Calculated properties

Q: What does DFT (r2SCAN) give for BaZrO3 [No. 140]?
A: The electron band mass is 0.56 m₀.

Q: What does r²SCAN+SOC give for ZnSnPSb [No. 9]?
A: The electron band mass is 0.05 m₀.

Task: estimate the r²SCAN+U+rVV10 result for K2MoCl6 [No. 12].
Answer: electron band mass 5.30 m₀

Q: What does DFT (r2SCAN) give for RaTiO3 [No. 221]?
A: The electron band mass is 0.76 m₀.

Task: estimate the r²SCAN+rVV10 result for In3AlSb4 [No. 215].
Answer: electron band mass 0.05 m₀

Task: estimate the DFT (r2SCAN) result for Sr3Pt2O6 [No. 15].
Answer: electron band mass 5.60 m₀

Q: What does DFT (PBEsol) give for CaMgTl2Br6 [No. 148]?
A: The electron band mass is 0.52 m₀.

Task: estimate the r²SCAN+rVV10 result for Tl2PdBr3Cl [No. 38].
Answer: electron band mass 0.74 m₀